Simulation summary

1. Pb3GeO (Imma): HSE06 calculated energy gap 0.00 eV
2. Ta3In2S6 (No. 155): r2SCAN In 5s electron count per atom (filled states) 1.7, normalized first moment of the occupied In 5s projected density of states about EF -3.89 eV, In 5p electron count per atom (filled states) 1.1, Ta 5d electron count per atom (filled states) 4.0, S 3p electron count per atom (filled states) 4.5, normalized first moment of the occupied S 3p projected density of states about EF -4.01 eV